First-principles data

Formula  Symmetry  Functional  Remark  Surface IP (DD-RSH-CAM) [eV]  Surface electron affinity (EA) from the DD-RSH-CAM hybrid functional [eV]
tetragonal Tl$_3$NaSe$_4$(110)  P4/mcc, no. 124  DD-RSH-CAM, as a correction to r2SCAN+rVV10  about 1.3 eV more on a face of like energy  4.99  3.36
beta-Mg$_2$Si(111)  -  DD-RSH-CAM, as a correction to r2SCAN  -  3.35  2.81